Q: What does HSE06 + spin-orbit coupling give for hole transport in G-La2Si2O7 (P21/c, No. 14) (remark: The holes are so heavy that they may hop rather than move in bands, which the calculation assumes)?
A: The max. power factor/τ (T = 300 K) is 6.5 ×10¹⁰ W/(m K² s), the max. power factor/τ (T = 600 K) is 6.5 ×10¹⁰ W/(m K² s) and the max. power factor/τ (T = 900 K) is 7.4 ×10¹⁰ W/(m K² s).

Q: What does r2SCAN with HSE06 band edges give for a Na-on-K antisite defect (Na_K) in tetragonal KNaSmTaO5 (P4/nmm, No. 129)?
A: The zero-phonon energy for electron capture at a centre of charge +1 is 4.10 eV, the Franck–Condon relaxation energy on electron trapping by the +1 charge state is 1.81 eV, the average phonon energy for electron capture in charge state +1 is 48 meV, the lower limit of the Huang-Rhys parameter for electron capture at q = +1 is 38.0, the configuration-coordinate crossing-point barrier for electron capture by the +1 charge state is 0.73 eV and the photoluminescence peak energy for radiative recombination of a conduction-band electron with the defect in charge state +1 is 2.29 eV.